First-principles data

We ran DFT-r2SCAN on Hf2Ir (I4/mmm) and found that its unit cell volume (6 atoms) is 111.2 Å³.
We ran DFT-PBEsol on CaCuScSe3 (P2_1/m) and found that its cell volume V (Z = 2) is 255.8 Å³.
We ran DFT (LDA) on NZr3 (P6_322) and found that its unit cell volume is 138.8 Å³, its number of formula units Z is 2 and its volume per atom is 17.35 Å³.
When Ir2Pt (P-3m1) is calculated with rMS-RPBEl, the conventional cell volume is 42.94 Å³ and the number of formula units Z is 1.
When AgAlCuZn (F-43m) is calculated with mBEEF, the unit-cell volume (16 atoms) is 227.5 Å³.
We ran PET-MAD-S 1.6 (machine-learned potential) on AgMgY (P-62m) and found that its unit cell volume is 209.3 Å³, its number of formula units Z is 3 and its volume per atom is 23.25 Å³.
We ran DFT-PBE on HgNb3SnTa3 (R3) and found that its conventional cell volume (hexagonal axes) is 449.6 Å³ and its number of atoms in the cell is 24.
When LiBO2 (P3121) is calculated with DFT-r2SCAN, the unit cell volume (24 atoms) is 177.8 Å³.
We ran r²SCAN+rVV10 on dolomite-type B2MgO6Sn and found that its cell volume V (hexagonal axes) is 285.0 Å³ and its number of atoms in the cell is 30.
We ran DFT-HSE06 on Ir2MgTa (Pmmm) and found that its volume of the conventional unit cell is 61.90 Å³ and its number of atoms in the cell is 4.
When AuGaY (Imm2) is calculated with DFT-r2SCAN, the unit cell volume is 247.0 Å³ and the number of atoms in the cell is 12.
When Al2AsInP2 (P3m1) is calculated with DFT-PBEsol, the unit cell volume (6 atoms) is 136.8 Å³ and the volume per atom is 22.81 Å³.
When Br5ClCs2Ru (I4mm) is calculated with DFT-PBEsol, the conventional cell volume (Z = 2) is 574.5 Å³.
When CSiW2 (R-3m) is calculated with DFT-r2SCAN, the volume of the unit cell (hexagonal axes) is 151.2 Å³ and the number of formula units Z is 3.
We ran DFT-PBEsol on O3TeZn4 (P-43m) and found that its volume of the conventional unit cell (Z = 1) is 120.2 Å³ and its volume per atom is 15.03 Å³.
When CdMg2O4Zn (Cm) is calculated with DFT-r2SCAN, the cell volume V (16 atoms) is 206.0 Å³.
We ran DFT-r2SCAN on GaLiO3Zn (P2_1/c) and found that its unit-cell volume is 279.1 Å³ and its number of atoms in the cell is 24.
When Ta4W5 (P-3m1) is calculated with optB88-vdW, the unit cell volume (Z = 1) is 151.5 Å³.
When Cl6Rb2Te (I4/m) is calculated with SevenNet-l3i5 (machine-learned potential), the unit cell volume is 594.6 Å³ and the number of formula units Z is 2.
When AsCs3O4 (P6_3) is calculated with DFT-HSE06, the unit cell volume (16 atoms) is 483.5 Å³.
We ran r²SCAN+rVV10 on BiLaO4Zn (P2_1/m) and found that its volume of the conventional unit cell (14 atoms) is 218.1 Å³.
We ran HSE06+D3(BJ) on C16H10ZnN4O2 (P-1) (remark: doubtful: the cell isn't fully relaxed) and found that its volume of the unit cell is 327.5 Å³ and its number of atoms in the cell is 33.
We ran MACE-MPA-0 (machine-learned potential) on TaNbCo4 (R-3m) and found that its unit cell volume (hexagonal axes) is 459.6 Å³, its number of formula units Z is 6 and its volume per atom is 12.77 Å³.
When B2Ir9W9 (Pmm2) is calculated with DFT-PBE, the volume of the unit cell is 286.4 Å³ and the number of atoms in the cell is 20.
When AsB4P2Sb (Cm) is calculated with DFT-HSE06, the volume of the conventional unit cell (16 atoms) is 215.4 Å³ and the volume per atom is 13.47 Å³.
When Ca6In2O (Fm-3m) is calculated with HSE03, the cell volume V is 1005 Å³, the number of formula units Z is 4 and the volume per atom is 27.90 Å³.
We ran r²SCAN+rVV10 on rhombohedral As and found that its volume of the conventional unit cell (hexagonal axes) is 131.6 Å³ and its number of atoms in the cell is 6.
When C11H13N5O6 (P-1) is calculated with r²SCAN+rVV10, the unit cell volume is 656.6 Å³ and the number of formula units Z is 2.
We ran HSEsol+SOC on Ba3GeO (Imma) and found that its volume of the conventional unit cell (Z = 4) is 596.3 Å³.
We ran optB88-vdW on CoSi (Pnma) and found that its unit cell volume (8 atoms) is 94.06 Å³.
When NbS6TaW (Cm) is calculated with PBE+D3(BJ), the volume of the conventional unit cell (18 atoms) is 326.4 Å³.
When HT-GePtTi (Pnma) is calculated with PET-MAD-S 1.6 (machine-learned potential), the cell volume (Z = 4) is 187.6 Å³ and the volume per atom is 15.63 Å³.